Calculated properties

orthorhombic Ca6GaZn5 (Cmmm) / r2SCAN / wavelength (dip in reflectance): 610 nm / reflectance (dip in reflectance): 48 %
monoclinic O7PVZn2 (Cm), p-type conduction / r2SCAN with spin–orbit coupling / Seebeck coefficient at 600 K (doping 1e+18 per cm³): 678 μV/K / Seebeck coefficient at 600 K (doping 1e+19 per cm³): 480 μV/K / Seebeck coefficient at 600 K (doping 1e+20 per cm³): 285 μV/K / Seebeck coefficient at 600 K (doping 1e+21 per cm³): 117 μV/K